Simulation summary

crystal, space group, system, theory, remark, a-axis lattice thermal conductivity of a single 100 nm grain [W/m·K], "single-grain lattice thermal conductivity κl (b axis, 100 nm grain) [W/m·K]", intragranular κ_lat along the c axis (grain size 100 nm) [W/m·K]
TaSrAsO6, #149, at 300 K, DFT-r2SCAN, -, 4.4, 4.4, 2.2
monoclinic fergusonite-type holmium orthoniobate, -, at 600 K, DFT-r2SCAN, -, 2.6, 2.1, 2.6
Dy3S2Cl5, #62, at 300 K, DFT-r2SCAN, -, 1.1, 0.62, 0.80
SrMnSbF, P4/nmm, at 300 K, DFT-r2SCAN, -, 3.2, 3.2, 1.9
Al4Gd4O11, #6, at 600 K, DFT-r2SCAN, -, 3.2, 3.0, 3.0
Ca2SiSe4, #62, at 600 K, r2SCAN+rVV10, -, 0.71, 0.99, 1.4
Mg3N2, P63/mmc, at 600 K, DFT-r2SCAN, -, 4.2, 4.2, 5.8
CrTeSe4, #10, at 600 K, r2SCAN+rVV10, "metallic, and in good metals electrons carry most of the heat; the lattice part leaves out scattering by electrons, so may be too high", 0.50, 4.8, 3.5
Cu2WO5, C2/m, at 300 K, DFT-r2SCAN, -, 1.5, 1.0, 1.1
CsVP2S7, C2, at 300 K, DFT-r2SCAN, -, 1.0, 0.61, 0.21
Ca4SiN4, #14, at 600 K, DFT-r2SCAN, -, 2.1, 1.7, 1.6
GeSiSe3, #162, at 300 K, r2SCAN+rVV10, "metallic, and in good metals electrons carry most of the heat; the lattice part leaves out scattering by electrons, so may be too high", 2.5, 2.5, 0.61
Fe4YLa3O12, #6, at 300 K, r2SCAN+U, -, 3.0, 3.0, 2.7
VNb6Tl2Cl18, #148, at 600 K, r2SCAN+U, -, 0.28, 0.28, 0.34
InLaS3, #11, at 300 K, r2SCAN+rVV10, -, 1.7, 2.4, 1.2
MgV2O10P2, #14, at 600 K, r2SCAN+U, -, 3.3, 2.5, 2.3
indium(III) arsenate, #141, at 600 K, DFT-r2SCAN, -, 2.6, 2.6, 3.3
Ca2BaP2, #164, at 300 K, r2SCAN+rVV10, -, 3.0, 3.0, 1.9
Ag2InAlSe4, I-4, at 300 K, r2SCAN+rVV10, -, 0.48, 0.48, 0.41
RhPrO3, #62, at 300 K, DFT-r2SCAN, -, 5.4, 4.8, 4.8
ZnHgSe2, #8, at 300 K, r2SCAN+rVV10, -, 0.56, 1.0, 0.52
Nb2Co4O9, #165, at 600 K, r2SCAN+U, -, 2.4, 2.4, 2.1
O3-RhNaO2, -, at 600 K, DFT-r2SCAN, -, 17, 17, 2.6
RhYCa3O6, #167, at 600 K, DFT-r2SCAN, -, 1.5, 1.5, 2.7